Formula & Space group & Case & Method & Result \\
\hline
CuKCsBr4 & #11 & - & r²SCAN+rVV10 & theoretical E_g^dir 0.19 eV \\
Cu2CrBr6 & R3 & - & PBEsol+DMFT & largest screened d-shell local moment in the paramagnetic phase 3.278 μ_B; largest unscreened (instantaneous) d-shell local moment 3.479 μ_B \\
(112) Ga2Sc surface & #63 & - & r²SCAN+rVV10 & E_surf 1.28 J/m2 \\
SrCF & C2/m & F vacancy, in the growth that favours it most & r²SCAN with HSE06 band edges & energy of formation for net charge +1 with the electron chemical potential at the VBM -3.35 eV; energy of formation for net charge 0 with the electron chemical potential at the VBM 0.57 eV; energy of formation for net charge -1 with the electron chemical potential at the VBM 6.13 eV \\